| Crystal | Space group | Case | Theory | Highest power factor over relaxation time (with a coefficient of at least 100 microvolt per K, 300 K) [×10¹⁰ W/(m K² s)] | Highest power factor over relaxation time (with a coefficient of at least 100 microvolt per K, 600 K) [×10¹⁰ W/(m K² s)] |
|---|---|---|---|---|---|
| GaSnF5 | C2/c | electrons | HSE06 + spin-orbit coupling | 5.5 | 24 |